Simulation summary

DFT (r2SCAN) predicts that Nb$_{3}$Ir$_{2}$Pt (space group P4/mmm, tetragonal) has a niobium 4d occupation number per atom of 4.2, a band center ε_4d − E$_{F}$ of occupied Nb states of -2.64 eV, an iridium 5d occupation number per atom of 7.8, a band center ε_5d − E$_{F}$ of occupied Ir states of -3.24 eV, a platinum 5d occupation number per atom of 8.8 and a band center ε_5d − E$_{F}$ of occupied Pt states of -4.05 eV. DFT (r2SCAN) predicts that Na2Sn(CO3)(SO4) (space group P21/m) has a tin 5s occupation number per atom of 1.8, a centroid of the occupied Sn 5s PDOS (E$_{VBM}$ = 0) of -3.50 eV, a tin 5p occupation number per atom of 1.1, a centroid of the occupied Sn 5p PDOS (E$_{VBM}$ = 0) of -3.74 eV, a carbon 2p occupation number per atom of 1.4 and a centroid of the occupied C 2p PDOS (E$_{VBM}$ = 0) of -6.46 eV. DFT (r2SCAN) gives ZrMnRu$_{2}$ (space group P4/mmm, tetragonal) a zirconium 4d occupation number per atom of 3.0, a band center ε_4d − E$_{F}$ of occupied Zr states of -2.90 eV, a manganese 3d occupation number per atom of 5.4, a band center ε_3d − E$_{F}$ of occupied Mn states of -2.87 eV, a ruthenium 4d occupation number per atom of 7.4 and a band center ε_4d − E$_{F}$ of occupied Ru states of -2.40 eV. DFT (r2SCAN) predicts that ZnTi(SO$_{4}$)$_{3}$ (space group R3c, rhombohedral) has a zinc 3d occupation number per atom of 10, a centroid of the occupied Zn 3d PDOS (E$_{VBM}$ = 0) of -3.46 eV, a titanium 3d occupation number per atom of 2.0, a centroid of the occupied Ti 3d PDOS (E$_{VBM}$ = 0) of -4.23 eV, a sulfur 3p occupation number per atom of 1.2 and a centroid of the occupied S 3p PDOS (E$_{VBM}$ = 0) of -6.28 eV. DFT (r2SCAN) gives SrAu$_{4}$Ge$_{3}$ (space group P4/mmm, tetragonal) a gold 5d occupation number per atom of 9.7, a band center ε_5d − E$_{F}$ of occupied Au states of -4.84 eV, a germanium 4s occupation number per atom of 1.6, a band center ε_4s − E$_{F}$ of occupied Ge states of -8.78 eV, a germanium 4p occupation number per atom of 3.1 and a band center ε_4p − E$_{F}$ of occupied Ge states of -3.63 eV. r2SCAN+rVV10 gives La$_{6}$NiTe$_{2}$ (space group P$\bar{6}$2m, hexagonal) a tellurium 5s occupation number per atom of 1.6, a band center ε_5s − E$_{F}$ of occupied Te states of -12.08 eV, a tellurium 5p occupation number per atom of 4.2 and a band center ε_5p − E$_{F}$ of occupied Te states of -3.97 eV. DFT (r2SCAN) gives Ti$_{6}$ZnAl (space group P4/mmm, tetragonal) a titanium 3d occupation number per atom of 3.0, a band center ε_3d − E$_{F}$ of occupied Ti states of -1.21 eV, a zinc 3d occupation number per atom of 9.9, a band center ε_3d − E$_{F}$ of occupied Zn states of -7.01 eV, an aluminum 3p occupation number per atom of 2.7 and a band center ε_3p − E$_{F}$ of occupied Al states of -2.42 eV. DFT (r2SCAN) predicts that Ti2MnPtC (space group P4/mmm) has a titanium 3d occupation number per atom of 2.8, a band center ε_3d − E$_{F}$ of occupied Ti states of -2.60 eV, a manganese 3d occupation number per atom of 5.5, a band center ε_3d − E$_{F}$ of occupied Mn states of -3.26 eV, a platinum 5d occupation number per atom of 9.0 and a band center ε_5d − E$_{F}$ of occupied Pt states of -3.64 eV. r2SCAN+rVV10 predicts that CoNb3Te8 (space group P-6m2) has a tellurium 5p occupation number per atom of 4.2 and a band center ε_5p − E$_{F}$ of occupied Te states of -3.01 eV. DFT (r2SCAN) gives TiZn2Al (space group P4/mmm) a titanium 3d occupation number per atom of 3.3, a band center ε_3d − E$_{F}$ of occupied Ti states of -1.45 eV, a zinc 3d occupation number per atom of 9.9, a band center ε_3d − E$_{F}$ of occupied Zn states of -7.43 eV, an aluminum 3p occupation number per atom of 2.9 and a band center ε_3p − E$_{F}$ of occupied Al states of -3.35 eV. r2SCAN+U predicts that Ba$_{2}$TaWO$_{6}$ (space group Fm$\bar{3}$m, cubic) has an oxygen 2p occupation number per atom of 5.0 and a centroid of the occupied O 2p PDOS (E$_{VBM}$ = 0) of -4.59 eV. r2SCAN+rVV10 predicts that SnGe7Te8 (space group R3m) has a tin 5s occupation number per atom of 1.8, a centroid of the occupied Sn 5s PDOS (E$_{VBM}$ = 0) of -6.48 eV, a tin 5p occupation number per atom of 2.1, a germanium 4s occupation number per atom of 1.9, a centroid of the occupied Ge 4s PDOS (E$_{VBM}$ = 0) of -7.72 eV and a germanium 4p occupation number per atom of 2.2.